First-principles data

* orthorhombic CaBi<sub>2</sub>Ta<sub>2</sub>O<sub>9</sub>: DFT (r2SCAN) P<sub>s</sub> 41.4 μC cm⁻², upper bound on the polarization switching barrier 12.5 meV atom⁻¹, upper bound on the polar well depth 12.5 meV atom⁻¹, upper limit of the intrinsic coercive field 5.5 MV/cm, E<sub>nonpolar</sub> − E<sub>polar</sub> 12.5 meV atom⁻¹